Simulation summary

Compound, Symmetry, System, Method, Vacuum work function [eV]
TiV2C2(01-18), R-3m, -, r²SCAN, 3.94
Ti5NbBi2, P-4m2, "(001) surface, ending in half a plane of Ti over Bi", r²SCAN, 3.47